Simulation summary

SevenNet-0 (machine-learned potential) predicts that Cs2TiF6 (cesium hexafluorotitanate(IV)) [P-3m1, trigonal] has a volume of the conventional unit cell of 177.1 Å³, a number of atoms in the cell of 9 and a volume per atom of 19.68 Å³. rev-vdW-DF2 predicts that skutterudite Co2Ge3Te3 [R-3] has a conventional cell volume (hexagonal axes) of 2005 Å³ and a number of atoms in the cell of 96. PBEsol predicts that CuCo6 [Cmcm, orthorhombic] has a unit cell volume (Z = 4) of 305.8 Å³. r2SCAN+SOC gives Sr2P [R-3m] a cell volume (hexagonal axes, 9 atoms) of 386.2 Å³ and a volume per atom of 42.91 Å³. HSE06 predicts that Ba2CaWO6 (barium calcium tungsten oxide) [C2/m, monoclinic] has a unit cell volume (20 atoms) of 295.6 Å³ and a volume per atom of 14.78 Å³. BEEF-vdW gives CeCuOS [P4/nmm, tetragonal] a volume of the conventional unit cell of 133.5 Å³, a number of atoms in the cell of 8 and a volume per atom of 16.69 Å³. r2SCAN+rVV10 predicts that Sn3NbTe5 [Cm] has a unit cell volume (Z = 8) of 2228 Å³. r2SCAN predicts that CaHf3N4 [P63/mmc, hexagonal] has a volume of the conventional unit cell of 195.7 Å³ and a number of atoms in the cell of 16. PET-OMAD-S (machine-learned potential) gives Li2AgIn [F-43m, cubic] a conventional cell volume of 272.8 Å³, a number of formula units Z of 4 and a volume per atom of 17.05 Å³. PET-MAD-S 1.6 (machine-learned potential) gives Ti3Pd4Sb4 [I-42m, tetragonal] a cell volume V of 468.5 Å³, a number of atoms in the cell of 22 and a volume per atom of 21.29 Å³. r2SCAN-L gives SrHfO3 [Cmcm] a cell volume (20 atoms) of 268.7 Å³. MS2 gives Sr2AlNbO6 (strontium aluminum niobate) [Fm-3m, cubic] a unit cell volume (40 atoms) of 477.4 Å³. r2SCAN predicts that Sc6NiSi3 [Amm2, orthorhombic] has a unit cell volume (20 atoms) of 381.4 Å³ and a volume per atom of 19.07 Å³. r2SCAN gives Ti6PdPt [Pm-3] a unit-cell volume (8 atoms) of 127.8 Å³ and a volume per atom of 15.97 Å³. r2SCAN0 predicts that AlB2-type niobium diboride has a volume of the unit cell (Z = 1) of 27.21 Å³. r2SCAN gives KThF5 [C2/c, monoclinic] a volume of the conventional unit cell (Z = 4) of 462.6 Å³.